Simulation summary

crystal & space group & method & result \\
\hline
CoCuIn3 & P3m1 & DFT-PBEsol & cell volume (5 atoms) 88.90 Å³; volume per atom 17.78 Å³ \\
ZnAlAsO & Pca21 & DFT-r2SCAN & unit-cell volume (16 atoms) 262.8 Å³ \\
calcium bismuth telluride (Ca3Bi2Te6) & R-3m & r2SCAN+rVV10 & unit cell volume (hexagonal axes, Z = 3) 1105 Å³ \\
HfClI3 & P63mc & r2SCAN+D3(BJ) & volume of the unit cell (10 atoms) 445.7 Å³ \\